DFT results

Calculations on RbPbIO<sub>6</sub> (P6<sub>3</sub>22) with r2SCAN yield an I-site V<sub>zz</sub> of 2.59 ×10²¹ V/m², a η<sub>Q</sub>(I) of 0.00, a magnitude of e²qQ/h at the I site of 43.1 MHz, a highest NQR transition frequency for I of 12.9 MHz, an O-site V<sub>zz</sub> of 13.8 ×10²¹ V/m² and a η<sub>Q</sub>(O) of 0.69.

With BLYP, we obtain for HgGa4As4Se (R3m) (remark: doubtful: it includes the strain energy of another functional's geometry) an E<sub>f</sub> of -0.36 eV per atom.

With r2SCAN, we obtain for MgTa5Ir6 (Immm) an ω<sub>p</sub> of 2.95 eV, a √⟨v_F²⟩ of 4.24 ×10⁵ m/s, a ρ<sub>0λ</sub> product of 26.2 ×10⁻¹⁶ Ω m², a lowest Drude plasma frequency of 1.67 eV, a maximum plasma energy ħω_p of 3.72 eV and a ρ × λ (best axis) of 17.0 ×10⁻¹⁶ Ω m².

Calculations on a neutral Fe-site vacancy in Fe<sub>2</sub>VAl intermetallic (I4/mmm) with r2SCAN with the RPA's correction yield a Fe vacancy formation energy with RPA correction of 1.73 eV.

Calculations on Ti5CrSb2 (I4/mcm) with r2SCAN with spin–orbit coupling yield a MAE density of -0.067 MJ/m³ and a magnetic anisotropy energy (MAE) of -0.059 meV per magnetic atom.

With MACE-MPA-0 (machine-learned potential), we obtain for magnesium bismuth oxide (Mg<sub>4</sub>Bi<sub>2</sub>O) (I4/mmm) a lowest optical-branch frequency at the BZ center (negative for an imaginary mode) of 54.84 cm⁻¹.

With r2SCAN, we obtain for Y<sub>3</sub>In<sub>5</sub> intermetallic (Cmmm) a bulk resistivity times mean free path along the axis where the product is largest of 23.6 ×10⁻¹⁶ Ω m².

Calculations on gold gallium selenide (AuGaSe<sub>2</sub>) (Cc) with r2SCAN+rVV10 yield an electron effective mass at 8° from the normal to the bc plane of 0.22 mₑ, a conduction-band effective mass at 8° from the c axis of 0.33 mₑ and an effective mass of electrons along the crystallographic b axis of 0.34 mₑ.

With LDA, we obtain for ordered CuBr<sub>0.5</sub>I<sub>0.5</sub> (P4<sub>2</sub>cm) (remark: doubtful) an electron effective mass of 0.89 mₑ.

With r2SCAN+rVV10, we obtain for Zn<sub>4</sub>Be<sub>3</sub>H<sub>4</sub>Te<sub>5</sub> (P1) a volumetric mass density of 4.84 g/cm^3 and an E<sub>coh</sub> per atom of 2.86 eV per atom.

Calculations on CaCoCrWSe<sub>6</sub> (P1) with r2SCAN yield a computed band-gap energy of 0.00 eV.

Calculations on a (101) slab of MgHfRhIn intermetallic (P4mm) (outermost layer In, subsurface Hf and, on the other side, outermost layer Mg, subsurface Rh) with r2SCAN yield a surface energy averaged over both terminations of 1.48 J/m2 and an isotropic part of the mean tensile surface stress of 1.2 N/m.